Crystal; Symmetry; Case; Theory; Peak figure of merit with electrons at 300 K for the calculated lattice
PbIn₃Ni₄Zr₂Hf₂Li₃; No. 8; temperature: 300, bands: hse06, carriers: electrons, doping: 19; derived from AMSET without the carriers' screening of phonons (r2SCAN's bands fitted to HSE06's, with spin-orbit coupling), and from the phonons' Boltzmann equation (r2SCAN); 0.25